Calculated properties

- alpha-ZrSi (#62): vdW-DF3-opt2 formation energy per atom -0.95 eV atom⁻¹ [expt.: formation enthalpy = -37 kcal/mol, or -0.802 eV/atom (FeB type, 298 K)]
- La2Al3Si3 (#156): r²SCAN formation energy per atom -0.56 eV atom⁻¹
- chalcopyrite CdSnP2: HSE06 formation energy per atom -0.17 eV atom⁻¹ [expt.: formation enthalpy = -89.8 kJ/mol]
- Nb5Se8 (#12): r²SCAN+rVV10 formation energy per atom -1.02 eV atom⁻¹
- CaNi4Sn2 (#140): r²SCAN formation energy per atom -0.32 eV atom⁻¹
- NbCoSi (#216): rSCAN formation energy per atom -0.64 eV atom⁻¹
- Pd3Bi4 (#12): r²SCAN formation energy per atom -0.24 eV atom⁻¹
- Zr4AuZn5 (#12): r²SCAN formation energy per atom -0.33 eV atom⁻¹
- In6Ga2Sn (#12): r²SCAN formation energy per atom 0.08 eV atom⁻¹
- Mn6Cu3Ga (#5): r²SCAN formation energy per atom -0.07 eV atom⁻¹
- MnCoFe2 (#123), 1/1 superlattice: OFR2 formation energy per atom 0.01 eV atom⁻¹
- Ti4Pt3Cu (#47): PET-OMat-S (machine-learned potential) formation energy per atom -0.71 eV atom⁻¹
- InGaTeS2 (Cmc21): r²SCAN+rVV10 formation energy per atom -0.65 eV atom⁻¹
- Sc2NiAl3 (P63/mmc): r²SCAN formation energy per atom -0.60 eV atom⁻¹
- NaBaSb (P-62m): r²SCAN+rVV10 formation energy per atom -1.07 eV atom⁻¹
- VMoNi4 (#59), 2/2 superlattice: r²SCAN formation energy per atom -0.14 eV atom⁻¹
- Ba2HfBiO6 (#2): RPA@r²SCAN formation energy per atom -2.75 eV atom⁻¹
- Ni5SnB (#123): r²SCAN formation energy per atom -0.14 eV atom⁻¹
- mu-Nb6Fe7 (R-3m): r²SCAN formation energy per atom -0.03 eV atom⁻¹
- C14H22Cl4N4 (#2): r²SCAN+rVV10 formation energy per atom -0.24 eV atom⁻¹
- ordered Mg0.5Zn0.5Te (#160): r²SCAN+rVV10 formation energy per atom -0.76 eV atom⁻¹
- CaMg5As4 (#164): rSCAN formation energy per atom -0.95 eV atom⁻¹
- LaCuSiTe4 (#111), without spin polarization: r²SCAN+rVV10 formation energy per atom -0.71 eV atom⁻¹
- Sr2Ga2S5 (#164): rev-vdW-DF2 formation energy per atom -1.29 eV atom⁻¹